Simulation summary

At the r²SCAN level, ScAgGe(10-10) surface in P-62m (terminated by half a plane of ScAgGe over Ag) shows a Δz of surface Ag (positive away from the slab center) of -0.23 angstrom, a Δz of surface Sc (positive away from the slab center) of -0.27 angstrom and a Δz of surface Ge (positive away from the slab center) of 0.13 angstrom.

According to r2SCAN+U, CaVO2(01-15) surface in R-3m (terminated by half a plane of O over half a plane of V, half a plane of O and Ca) has a Δz of surface O (positive away from the slab center) of -0.25 angstrom.

According to r2SCAN+rVV10, Sr2CdAs2(100) surface in Cmc21 (terminated by Sr2CdAs2 over Sr2CdAs2) has a Δz of surface Cd (positive away from the slab center) of 0.01 angstrom.

According to r2SCAN+rVV10, Ge2Se3(0001) surface in R-3m (terminated by Se over Ge) has a Δz of surface Se (positive away from the slab center) of 0.01 angstrom.

According to r²SCAN, the (100) surface of YTi2Al4 in I4/mmm (ending in 2 Al over YTi2) has a Δz of surface Al (positive away from the slab center) of -0.04 angstrom.

According to r²SCAN, the (110) surface of purple plague (AuAl2) in Fm-3m (ending in half a plane of AuAl2 over AuAl2) has a Δz of surface Au (positive away from the slab center) of -0.20 angstrom and a Δz of surface Al (positive away from the slab center) of -0.24 angstrom.

At the r2SCAN+U+rVV10 level, the (110) surface plane of manganese(IV) sulfate (Mn(SO4)2) in C2/m (terminated by O over O and S) shows a Δz of surface O (positive away from the slab center) of 0.01 angstrom.

According to r²SCAN, γ-lanthanum(100) surface (terminated by La over La) has a Δz of surface La (positive away from the slab center) of 0.32 angstrom.

According to r²SCAN, the (11-20) surface plane of silver indium sulfide (AgInS2) in R-3m (terminated by AgInS2 over AgInS2) has a Δz of surface Ag (positive away from the slab center) of -1.42 angstrom and a Δz of surface In (positive away from the slab center) of -0.21 angstrom.

At the r²SCAN level, the (10-10) surface of Zr5Ga3 in P63/mcm (ending in Ga over Zr) shows a Δz of surface Ga (positive away from the slab center) of -0.01 angstrom.

At the r²SCAN level, B20 iron germanide(110) surface in P213 (terminated by Ge over Ge and Fe) shows a Δz of surface Ge (positive away from the slab center) of 0.06 angstrom.

At the r²SCAN level, the (100) surface of Ca3Zn8 in Immm (ending in Ca3Zn8 over Ca3Zn8) shows a Δz of surface Ca (positive away from the slab center) of -0.06 angstrom.